Calculated properties

Compound	Space group	System	Theory	Calculated E_LUMO − E_HOMO [eV]	net spin magnetization integrated over the cell [μB]	Maximum atom-resolved spin moment [μB]
Mn2SnS6	No. 12	V_{S}^{×} (next to 1 Mn and 2 Sn), 27-atom cell	HISS	0.143	18	3.940